DFT results

La15GdO24 in C2, No. 5 was studied in r2SCAN, where its 5d orbital population per La atom (occupied states) equals 1.2, its band center ε_5d − E_VBM of occupied La states equals -1.59 eV, its 4f orbital population per La atom (occupied states) equals 0.2, its band center ε_4f − E_VBM of occupied La states equals -0.76 eV, its 5d orbital population per Gd atom (occupied states) equals 1.2 and its band center ε_5d − E_VBM of occupied Gd states equals -1.56 eV.